Computed values

According to PBE, HgTiN2 (space group P3m1) has a volume of the unit cell (Z = 1) of 58.78 Å³.
According to LDA, CdI2-type titanium ditelluride has a unit-cell volume of 73.96 Å³, a number of formula units Z of 1 and a volume per atom of 24.65 Å³.
At the HSE06 level, La4Ga2Si3Ge3 (space group C2) shows a unit-cell volume of 546.3 Å³ and a number of formula units Z of 2.
At the r2SCAN level, Cs2Pd2CoS4 (space group Fmmm) shows a volume of the conventional unit cell (Z = 4) of 949.5 Å³.
At the r²SCAN+rVV10 level, TiIr2O7 (space group P2_1/c) shows a volume of the conventional unit cell of 435.2 Å³ and a number of formula units Z of 4.
At the BEEF-vdW level, NaGaSe2 (space group P-3m1) shows a unit cell volume of 90.28 Å³ and a number of formula units Z of 1.
According to r²SCAN+rVV10, Ba3GeO (space group R-3c) has a unit cell volume (hexagonal axes, 30 atoms) of 912.3 Å³ and a volume per atom of 30.41 Å³.
At the r2SCAN level, ZrMnAu2 (space group F-43m) shows a unit-cell volume of 281.9 Å³ and a number of formula units Z of 4.
At the MS2 level, YTeCl (space group P4/nmm) shows a unit cell volume of 150.9 Å³, a number of atoms in the cell of 6 and a volume per atom of 25.15 Å³.
According to PBEsol, KAgInCl6 (space group C2) has a conventional cell volume (Z = 2) of 518.8 Å³ and a volume per atom of 28.82 Å³.
At the r2SCAN level, GaBAsSb (space group R3m) shows a cell volume V (hexagonal axes, 12 atoms) of 246.2 Å³.
According to PBE, lead sulfide (space group P-62m) has a conventional cell volume of 884.9 Å³ and a number of atoms in the cell of 18.